First-principles data

r²SCAN gives a random alloy of Fe0.25Ni0.75Si (P213) a formation energy per atom of -0.39 eV atom⁻¹.
GGA-PBEsol predicts that trigonal strontium lead telluride (Sr5PbTe6) (P-31m, no. 162) has a formation energy per atom of -1.44 eV atom⁻¹.
r²SCAN gives tetragonal yttrium palladium zinc silicide (YPdZnSi2) (I-4m2, no. 119) a formation energy per atom of -0.78 eV atom⁻¹.
MACE-MPA-0 (machine-learned potential) gives monoclinic BiInPTl (Cc, no. 9) a formation energy per atom of 0.06 eV atom⁻¹.
PET-OMATPES (a learned potential that was trained on r2SCAN), at its own relaxed structure and not DFT's gives rock-salt NTa a formation energy per atom of -0.93 eV atom⁻¹. Experimentally, NTa (hexagonal) has a formation enthalpy of -252.5 kJ/mol.
r²SCAN gives tetragonal tantalum molybdenum chromium carbide (TaMoCrC) (P4/nmm, no. 129) a formation energy per atom of -0.32 eV atom⁻¹.
revTPSS predicts that vacancy-ordered double perovskite Cs2I6Te has a formation energy per atom of -0.87 eV atom⁻¹.
r²SCAN predicts that L10 AlMn has a formation energy per atom of -0.33 eV atom⁻¹. In experiments on AlMn (phase not stated), the formation enthalpy is -43.4 kJ/mol, or -0.225 eV/atom.
r2SCAN+rVV10 gives monoclinic C8H2O4Cl4 (P2_1/c, no. 14) a formation energy per atom of -0.50 eV atom⁻¹.
r2SCAN+rVV10 predicts that K3NpPu3S8 (R-3m) has a formation energy per atom of -1.95 eV atom⁻¹.
r²SCAN predicts that hexagonal iron vanadium sulfide (FeV3S6) (P6_322, no. 182) has a formation energy per atom of -1.01 eV atom⁻¹.
LDA predicts that rhombohedral intermetallic Na6PdSn2 (R-3m, no. 166) has a formation energy per atom of -0.19 eV atom⁻¹.
TPSS gives hexagonal ytterbium platinum boride (YbPt3B2) (P6/mmm, no. 191) a formation energy per atom of -0.62 eV atom⁻¹.
GGA-PBEsol predicts that tetragonal rubidium copper gold carbide (Rb2CuAuC4) (P4/mmm, no. 123) (1 + 1 superlattice) has a formation energy per atom of 0.31 eV atom⁻¹.
r2SCAN+rVV10 predicts that orthorhombic rubidium copper chloride (Rb3Cu2Cl7) (Ccce, no. 68) has a formation energy per atom of -1.59 eV atom⁻¹.
vdW-DF-C09 gives tetragonal AsLi2PSr (I4mm, no. 107) a formation energy per atom of -0.93 eV atom⁻¹.
r2SCAN+rVV10 gives hexagonal lanthanum zirconium antimonide (La3ZrSb5) (P6_3/mcm, no. 193) a formation energy per atom of -1.25 eV atom⁻¹.
r²SCAN predicts that FeGe2 (Fm-3m) has a formation energy per atom of 0.21 eV atom⁻¹.
r²SCAN gives tetragonal intermetallic HfPd6Pt (P4/mmm, no. 123) a formation energy per atom of -0.47 eV atom⁻¹.
r²SCAN predicts that Ac2ONF (P3m1) has a formation energy per atom of -2.98 eV atom⁻¹.
r²SCAN gives NaCl-type NPa a formation energy per atom of -1.78 eV atom⁻¹.
r²SCAN predicts that orthorhombic intermetallic SrCeZn4 (Imm2, no. 44) has a formation energy per atom of -0.29 eV atom⁻¹.
LDA gives In4HgTe3 (P2/c) (remark: doubtful: it includes the strain energy of another functional's geometry) a formation energy per atom of -0.23 eV atom⁻¹.
r²SCAN gives monoclinic thallium indium sulfide (TlIn5S6) (P2_1/m, no. 11) a formation energy per atom of -0.71 eV atom⁻¹.